Computed values

MACE-MPA-0 (machine-learned potential) gives ZrSrO3 (R-3c) a unit-cell volume (hexagonal axes) of 433.3 Å³, a number of formula units Z of 6 and a volume per atom of 14.44 Å³.
vdW-DF3-opt1 gives Bi2AlGa (I-42d) a unit-cell volume of 513.2 Å³ and a number of formula units Z of 4.
PBEsol gives InCuSi2O6 (C2/c) a unit-cell volume of 574.1 Å³ and a number of formula units Z of 4.
PET-OMat-S (machine-learned potential) predicts that Ga4PdCa (Cmcm) has a unit-cell volume (24 atoms) of 460.3 Å³.
r²SCAN predicts that MoInO (P-3) has a unit-cell volume (Z = 16) of 836.2 Å³.
SevenNet-0+D3(BJ) (machine-learned potential) predicts that AlBiO3 (R-3) (remark: doubtful: it relaxed to a cell whose proportions differ from the given one's by over 8%) has a unit-cell volume (hexagonal axes) of 390.0 Å³, a number of formula units Z of 6 and a volume per atom of 13.00 Å³.
r²SCAN gives AlMg4Sc3 (Immm) a unit-cell volume of 351.5 Å³ and a number of formula units Z of 2.
r²SCAN gives WTiN2 (P4/mmm) a unit-cell volume (4 atoms) of 39.16 Å³.
PET-OMat-S (machine-learned potential) gives Al2InSc2N5 (C2/m) a unit-cell volume of 213.1 Å³ and a number of formula units Z of 2.
MACE-MPA-0 (machine-learned potential) predicts that Sn3Bi6SbAs2 (C2/m) has a unit-cell volume (Z = 2) of 729.6 Å³ and a volume per atom of 30.40 Å³.
r²SCAN predicts that CrNb2N3 (P-62m) has a unit-cell volume of 130.6 Å³ and a number of atoms in the cell of 12.
r²SCAN gives bcc Fe (Im-3m) a unit-cell volume (2 atoms) of 23.54 Å³ and a volume per atom of 11.77 Å³.
r²SCAN+rVV10 predicts that RuK2Cl6 (C2/m) has a unit-cell volume (36 atoms) of 897.5 Å³.
LDA gives Pd4SiGe3 (Pm) a unit-cell volume of 122.1 Å³, a number of formula units Z of 1 and a volume per atom of 15.26 Å³.
EAM (force field) gives AlCuTa (Imma) (remark: doubtful: it relaxed to a cell whose proportions differ from the given one's by over 8%) a unit-cell volume (12 atoms) of 182.6 Å³.
r²SCAN+U predicts that Ni4CdO8 (R-3m) has a unit-cell volume (hexagonal axes) of 455.5 Å³ and a number of atoms in the cell of 39.
PBEsol gives PtCoTi4 (P4/mmm) a unit-cell volume of 87.80 Å³, a number of atoms in the cell of 6 and a volume per atom of 14.63 Å³.
HSE06 gives TiAlCuSe4 (I-4) a unit-cell volume of 341.6 Å³ and a number of atoms in the cell of 14.
PET-OMAD-S (machine-learned potential) predicts that L10 PtZn (P4/mmm) has a unit-cell volume (Z = 1) of 27.88 Å³.
r²SCAN gives MoTiSi (Ima2) a unit-cell volume (Z = 4) of 177.5 Å³.
r²SCAN predicts that Mg2TiO4 (C2/m) has a unit-cell volume of 162.1 Å³ and a number of formula units Z of 2.
r²SCAN gives AgHg2InSe4 (I-42m) a unit-cell volume (16 atoms) of 461.0 Å³.
r²SCAN+rVV10 predicts that ZnAgCsTe2 (Cmme) has a unit-cell volume (Z = 4) of 626.6 Å³ and a volume per atom of 31.33 Å³.
PET-OMAD-S (machine-learned potential) predicts that Fe2P-type BaI2 has a unit-cell volume (Z = 3) of 361.5 Å³.
r²SCAN gives ScPt2Si2 (C2/m) a unit-cell volume (10 atoms) of 164.9 Å³.
r²SCAN gives NbTaCa2O4F2 (Pm) a unit-cell volume of 510.4 Å³ and a number of atoms in the cell of 40.
PBEsol predicts that FeTaTi2 (P4/mmm) has a unit-cell volume (Z = 1) of 58.89 Å³ and a volume per atom of 14.72 Å³.
r²SCAN predicts that α-Si3N4 has a unit-cell volume of 292.5 Å³, a number of formula units Z of 4 and a volume per atom of 10.45 Å³.
r²SCAN predicts that AlGaCaSe2S2 (P2_1) has a unit-cell volume (Z = 2) of 343.1 Å³.
r²SCAN+rVV10 predicts that K2Hf(PO4)2 (P-3) has a unit-cell volume of 202.5 Å³, a number of formula units Z of 1 and a volume per atom of 15.58 Å³.
r²SCAN+rVV10 predicts that Sc2SiTe5 (P2/m) has a unit-cell volume of 1457 Å³ and a number of atoms in the cell of 48.
PBE predicts that ZrMnO3 (R-3) has a unit-cell volume (hexagonal axes) of 373.3 Å³ and a number of atoms in the cell of 30.